DFT results

r²SCAN run on monoclinic SnNaCsSi5As6 [P2_1/m] finished: net moment m per formula unit = 0.00 Bohr magnetons
r2SCAN+U run on rhombohedral ThNi15Y15ErO56 [R-3m] (remark: 4f moments left out) finished: net moment m per formula unit = 0.00 Bohr magnetons